| crystal | symmetry | method | result |
|---|---|---|---|
| ZnTaO4 | P-1 | r2SCAN+rVV10 | conventional cell volume 141.8 Å³; number of formula units Z 2 |
| c-indium oxide | - | r2SCAN+D3 | conventional cell volume 1040 Å³; number of formula units Z 16; volume per atom 13.00 Å³ |
| MnNiZn3Cd3 | Amm2 | GGA-PBEsol | conventional cell volume 245.6 Å³; number of atoms in the cell 16 |
| Hf2N2Se | Immm | GGA-PBEsol | conventional cell volume 170.9 Å³; number of formula units Z 2 |
| Mo2 Nb1 W1 | P2/m, no. 10 | WC | conventional cell volume (Z = 1) 64.20 Å³; volume per atom 16.05 Å³ |
| LiCdSn | P63/mmc | GGA-PBE | conventional cell volume 138.4 Å³; number of atoms in the cell 6 |
| Eu2 Ge2 O1 S6 Zn1 | P-42₁m, no. 113 | PBE0 | conventional cell volume (Z = 2) 551.0 Å³; volume per atom 22.96 Å³ |
| C1 Si7 | Pmm2, no. 25 | HSE | conventional cell volume 137.6 Å³; number of formula units Z 1; volume per atom 17.20 Å³ |